{"formula": "KAlSi", "sg": "P6₃/mmc, no. 194", "xc": "r²SCAN", "conventional cell volume [Å³]": 169.8, "number of atoms in the cell": 6, "volume per atom [Å³]": 28.30}
{"formula": "Rb₃AuPb₄", "sg": "Pmmn, no. 59", "xc": "r²SCAN", "volume of the unit cell (Z = 2) [Å³]": 664.2}
{"formula": "Co₂Pt₈ZnCd", "sg": "I4/mmm, no. 139", "xc": "HSE", "cell volume [Å³]": 359.0, "number of atoms in the cell": 24, "volume per atom [Å³]": 14.96}
{"formula": "RhGe", "sg": "Pnma", "xc": "GGA-PBE", "cell volume V [Å³]": 124.3, "number of atoms in the cell": 8}
{"formula": "BaFCl", "sg": "P4/nmm, no. 129", "xc": "GGA-PBEsol", "unit cell volume [Å³]": 134.9, "number of atoms in the cell": 6}
{"formula": "Rb₂VO₂(AsO₄)", "sg": "P2₁, no. 4", "xc": "r²SCAN", "unit-cell volume [Å³]": 395.4, "number of formula units Z": 2}
{"formula": "KSrHgP", "sg": "F4̄3m, no. 216", "xc": "WC", "cell volume [Å³]": 438.6, "number of formula units Z": 4}
{"formula": "ZnMn2S4", "sg": "Fd-3m", "xc": "GGA-PBE", "remark": "doubtful", "unit-cell volume [Å³]": 1056, "number of formula units Z": 8, "volume per atom [Å³]": 18.86}